1. Fe₄CrLu₂Ca₃C₁₀ (space group Amm2): r²SCAN magnetization M 0.47 μ_B/atom
2. InLa₃Te₆ (space group P2₁2₁2): r²SCAN+rVV10 magnetization M 0.00 μ_B/atom
3. PdCuO₂ (space group Pmna): r²SCAN+U magnetization M 0.00 μ_B/atom
4. FrVCl3 (space group P63/mmc): r²SCAN+U+rVV10 magnetization M 0.00 μ_B/atom
5. AlFeTi (space group Cmcm): r²SCAN magnetization M 0.44 μ_B/atom
6. Ni₃Rh₂ (space group Immm), +1.5% biaxial strain parallel to (001): BEEF-vdW (remark: doubtful) magnetization M 0.70 μ_B/atom
7. MnSrBaSe₃ (space group Cmcm): r²SCAN+rVV10 magnetization M 0.00 μ_B/atom
8. HfNb5VN7 (space group I4mm): r²SCAN magnetization M 0.11 μ_B/atom